Simulation summary

[GFN1-xTB (tight binding)] zinc-blende SiGe: V/N = 23 A^3/atom
[DFT-r2SCAN] RhBaSbO6 (P312): electric field gradient V_zz at Sb = 4.22 ×10²¹ V/m², antimony electric field gradient (EFG) asymmetry parameter = 0.00, Sb NQCC (absolute value) = 55.5 MHz, highest-frequency Sb NQR line = 16.6 MHz, electric field gradient V_zz at O = 7.74 ×10²¹ V/m², oxygen electric field gradient (EFG) asymmetry parameter = 0.85
[PBEsol + spin-orbit coupling] Pd3Bi2S2 (I213): superconducting T_c for a Coulomb pseudopotential of 0.10 = 0.36 K, superconducting T_c for a Coulomb pseudopotential of 0.16 = 0.00 K
[DFT-r2SCAN] CrAlSe3 (Pnma), at 600 K: ω at 50% κ_ph accumulation (100 nm grains) = 64 cm⁻¹, ω at 90% κ_ph accumulation (100 nm grains) = 113 cm⁻¹
[optPBE-vdW] ZrGeO4 (I4_1/amd), -0.5% biaxial strain in the (001) plane: calculated electronic band gap = 4.1 eV
[DFT-r2SCAN] CuTi3C (Cmcm): second-order elastic constant C44 = 80.3 GPa, second-order elastic constant C55 = 87.7 GPa, second-order elastic constant C66 = 72.8 GPa
[DFT-r2SCAN] Zn2Ni5Ta (I4/mmm): average net Bader charge per Ta atom = 1.36 e, average net Bader charge per Ni atom = -0.35 e, average net Bader charge per Zn atom = 0.20 e
[DFT-PBEsol] Nb6NiCu (I4/mmm): frequency of the lowest Γ-point optical mode (negative values denote imaginary frequencies) = 44.69 cm⁻¹
[DFT-r2SCAN] Ga2AuBa (R-3m): average net Bader charge per Ba atom = 1.22 e, average net Bader charge per Au atom = -1.11 e, average net Bader charge per Ga atom = -0.05 e
[DFT-HSE06] HgMgTe2 (I-42d), point defect Va_Te: transition level ε(2+/0) measured from the VBM = 0.92 eV, transition level ε(2+/0) measured down from the CBM = 0.72 eV
[r2SCAN+U] MnSeO4 (Pnma), at 300 K: a-axis lattice thermal conductivity = 2.0 W m⁻¹ K⁻¹, b-axis lattice thermal conductivity = 1.7 W m⁻¹ K⁻¹, κ_ph ∥ c = 1.5 W m⁻¹ K⁻¹
[DFT-r2SCAN] Ga2Pd3Sc (P-3m1): interband ε_2 at 3 eV = 10, interband ε_2 at 5 eV = 8.8
[AM05] InScK2I4Br2 (P-1): calculated electronic band gap = 1.9 eV
[DFT-r2SCAN] GaZn5Ca2 (Cmcm): shortest Zn–Ga bond length = 2.52 Å, closest Zn–Zn contact distance = 2.52 Å, shortest Ca–Zn bond length = 3.10 Å
[r2SCAN+U] BiNiO5As (P-1), point defect Va_Ni (q = 0): change in total cell magnetization due to one vacancy = 2 μ_B
[r2SCAN+rVV10 shifted to the HSE06 gap] HgH2F14As2 (P-1): refractive index (589 nm, 18° from c) = 1.45, index of refraction at 589 nm along a principal axis tilted 41° from a = 1.46, refractive index at 589 nm in a direction 40° from the b axis = 1.48
[DFT-r2SCAN] Be13Ca (Fm-3c): calcium 3d density of states at the Fermi energy per eV per calcium atom = 0.21
[r2SCAN+U+rVV10] Ni(H2PO4)2·2H2O (P21/c): bulk modulus B_0 = 56 GPa
[DFT-r2SCAN] In7ZnMg4 (P-3m1): ρλ figure of merit along the worst transport axis = 20.0 ×10⁻¹⁶ Ω m²
[DFT-r2SCAN] AgGdP4O12 (P2_1/c): width of the fully spin-polarized energy window below the VBM = 0.00 eV, energy of the other spin channel's band edge above the conduction band minimum = 0.35 eV
[r2SCAN shifted to the HSE06 gap] ReAg3Br2F6 (C2/m): refractive index (589 nm, 34° from c) = 1.90, index of refraction at 589 nm along a principal axis tilted 35° from a = 2.16, refractive index n_b at 589 nm = 2.34
[DFT-r2SCAN] GaFe6Ge (P4/mmm): V/N = 12 A^3/atom
[HSE06 + spin-orbit coupling] In6Ba4O13 (Iba2), electrons: S at carrier concentration 1e+18 cm⁻³ and T = 900 K = -481 μV/K, S at carrier concentration 1e+19 cm⁻³ and T = 900 K = -286 μV/K, S at carrier concentration 1e+20 cm⁻³ and T = 900 K = -118 μV/K
[r2SCAN+rVV10] C9H7Mo2N7O6 (P-1): mean Bader atomic volume of molybdenum = 9.5 Å^3, mean Bader atomic volume of carbon = 9.9 Å^3, mean Bader atomic volume of oxygen = 15.8 Å^3, mean Bader atomic volume of nitrogen = 12.9 Å^3, mean Bader atomic volume of hydrogen = 5.6 Å^3